Crystal & Space group & Method & Remark & Result \\
\hline
glassy (Nb2O5)0.83(Ta2O5)0.17 & - & r2SCAN+rVV10 & a learned potential made the glass & vibrational entropy at 300 K 2.41 k_B per atom; zero point energy EZP 71.1 meV/atom \\
Co3Pt & Cmmm & r2SCAN & - & ΔE_hull 96 meV/atom; E_coh per atom 4.99 eV/atom; density of states at the Fermi level 0.72 per eV per atom; band-structure Sommerfeld coefficient γ_band 6.76 mJ/(mol K²); volumetric mass density 12.59 g/cm³; formation energy per atom including spin-orbit coupling -0.019 eV/atom \\
Mo3Co4Sn2 & P-3m1 & PBEsol+DMFT & - & Sommerfeld parameter γ 94.86 mJ/(mol K²) \\
Cu3SiO4 & I-42m & r2SCAN & - & ΔE_hull 144 meV/atom; E_coh per atom 4.84 eV/atom; density of states at the Fermi level 0.61 per eV per atom; band-structure Sommerfeld coefficient γ_band 11.60 mJ/(mol K²); volumetric mass density 5.34 g/cm³ \\